Calculated properties

hybrid DFT (HSE06) run on amorphous Si2N2O, Hf on Si's site (remark: this method failed its lab check in oxides; a learned potential made the glass; the carrier often lies away from the defect) finished: σ of ε(+1/0) − E_VBM over sites = 0.31 eV
hybrid DFT (HSE06) run on non-crystalline Sc40O60 (at.%), interstitial Na (Na_i) (remark: this method failed its lab check; a learned potential made the glass; the carrier often lies away from the defect) finished: σ of ε(+1/0) − E_VBM over sites = 0.12 eV